{"compound": "GaTaO4 (gallium tantalate)", "space_group": "Cmmm, orthorhombic", "method": "r2SCAN", "remark": "without LO-TO splitting", "highest optical phonon frequency at Γ [1/cm]": 838}
{"compound": "niobium tungsten ruthenium carbide (NbW3RuC5)", "space_group": "P3m1, trigonal", "method": "PET-OMat-S (machine-learned potential)", "average volume per atom [Å3/atom]": 10.6}